Simulation summary

r²SCAN+rVV10, harmonic, at constant volume gives CsCdAs (space group P4/nmm, #129) a harmonic heat capacity CV at 298 K (r2SCAN) of 73.2 J/(mol K).

r²SCAN, harmonic, at constant volume predicts that LuSnSbO6 (space group P312, #149) has a harmonic heat capacity CV at 298 K (r2SCAN) of 167.4 J/(mol K).

r²SCAN, harmonic, at constant volume gives Na3LiBe2F8 (space group C2/c) a harmonic heat capacity CV at 298 K (r2SCAN) of 274 J/(mol K).

r²SCAN, harmonic, at constant volume predicts that cubic pyrochlore Ca2Ta2O7 has a harmonic heat capacity CV at 298 K (r2SCAN) of 214 J/(mol K).

r²SCAN, harmonic, at constant volume gives Pr2ZnNiO6 (space group P21/c, #14) (element: Ni) a harmonic heat capacity CV at 298 K (r2SCAN) of 198 J/(mol K).

r²SCAN, harmonic, at constant volume gives rock-salt SnAs (space group Fm-3m, #225) a harmonic heat capacity CV at 298 K (r2SCAN) of 48.6 J/(mol K).

r²SCAN, harmonic, at constant volume predicts that LaYCu6Ga4Rh4O24 (space group P23, #195) (element: Y) has a harmonic heat capacity CV at 298 K (r2SCAN) of 744 J/(mol K).

r²SCAN, harmonic, at constant volume gives Fe5CoGe2 (space group Pn-3m, #224) a harmonic heat capacity CV at 298 K (r2SCAN) of 183.2 J/(mol K).

r²SCAN, harmonic, at constant volume gives LiO2 (space group R-3m, #166) a harmonic heat capacity CV at 298 K (r2SCAN) of 57.6 J/(mol K).

r²SCAN, harmonic, at constant volume predicts that LiBC (space group P63/mmc, #194) has a harmonic heat capacity CV at 298 K (r2SCAN) of 39.0 J/(mol K).

r²SCAN, harmonic, at constant volume gives Hf2ZrIrN (space group Cmcm, #63) a harmonic heat capacity CV at 298 K (r2SCAN) of 112.5 J/(mol K).

r²SCAN+rVV10, harmonic, at constant volume gives CaSc2Te4 (space group P2/m, #10) a harmonic heat capacity CV at 298 K (r2SCAN) of 168.0 J/(mol K).

r²SCAN, harmonic, at constant volume gives YRhO3 (space group Pnma, #62) a harmonic heat capacity CV at 298 K (r2SCAN) of 96.0 J/(mol K).

r²SCAN, harmonic, at constant volume predicts that Ti3O4 (space group Pnma, #62) has a harmonic heat capacity CV at 298 K (r2SCAN) of 125.3 J/(mol K).

r²SCAN, harmonic, at constant volume predicts that Ac2O3 (space group C2/m, #12) has a harmonic heat capacity CV at 298 K (r2SCAN) of 109.5 J/(mol K).

r²SCAN, harmonic, at constant volume predicts that Zr3FeN (space group Cmcm, #63) has a harmonic heat capacity CV at 298 K (r2SCAN) of 111.0 J/(mol K).